formula & space group & method & result \\
\hline
Li$_3$Ni$_4$SbO$_8$ & I4/mmm, no. 139 & HSE06 & unit cell volume 293.1 Å³; number of formula units Z 2; volume per atom 9.160 Å³ \\
ordered Hf$_{0.5}$Ti$_{1.5}$Pt$_9$In & I4mm, no. 107 & PBEsol & volume of the unit cell 735.8 Å³; number of atoms in the cell 48; volume per atom 15.33 Å³ \\
LiMn$_3$Pt$_4$Sn$_4$ & P$\bar{4}$3m, no. 215 & r²SCAN+rVV10 & cell volume V (Z = 1) 235.8 Å³ \\
AgCu$_3$In & P$\bar{1}$, no. 2 & PBEsol & unit cell volume 145.2 Å³; number of atoms in the cell 10; volume per atom 14.52 Å³ \\
SrHgAl & Pnma & r²SCAN & cell volume V 312.0 Å³; number of formula units Z 4 \\
Al$_2$BP$_3$ & P3m1, no. 156 & LDA & unit cell volume 102.7 Å³; number of formula units Z 1; volume per atom 17.12 Å³ \\
Ti$_2$Rh & I4/mmm, no. 139 & r²SCAN & unit cell volume 91.57 Å³; number of formula units Z 2; volume per atom 15.26 Å³ \\
WNiSi$_4$ & C2/m, no. 12 & MS2 & unit cell volume (24 atoms) 338.7 Å³ \\